Computed values

Q: What does r²SCAN+rVV10 shifted to the HSE06 gap give for C15H15N3O2S [P-1]?
A: The refractive index extrapolated to infinite wavelength is 1.91, the clamped-ion dielectric permittivity ε(∞) is 3.65, the n(589 nm) is 2.03, the birefringence Δn at long wavelengths is 0.637, the birefringence at a wavelength of 589 nm is 0.845 and the direct absorption onset at α = 1 μm⁻¹ is 3.28 eV.

Q: What does r²SCAN+rVV10 shifted to the HSE06 gap give for C17H11Cl2CuN3 [P-1]?
A: The refractive index extrapolated to infinite wavelength is 1.92, the clamped-ion dielectric permittivity ε(∞) is 3.69, the n(589 nm) is 2.00, the birefringence Δn at long wavelengths is 0.532, the birefringence at a wavelength of 589 nm is 0.615 and the Abbe number is 15.

Task: estimate the r²SCAN shifted to the HSE06 gap result for Zr4O5N2 [P1].
Answer: refractive index extrapolated to infinite wavelength 2.35, clamped-ion dielectric permittivity ε(∞) 5.51, n(589 nm) 2.42, birefringence Δn at long wavelengths 0.030, birefringence at a wavelength of 589 nm 0.035 and Abbe number 25

Task: estimate the r²SCAN shifted to the HSE06 gap result for Li4ErY3Se8 [R-3m].
Answer: refractive index extrapolated to infinite wavelength 2.46, clamped-ion dielectric permittivity ε(∞) 6.03, n(589 nm) 2.62, birefringence Δn at long wavelengths 0.099, birefringence at a wavelength of 589 nm 0.136 and direct absorption onset at α = 1 μm⁻¹ 3.54 eV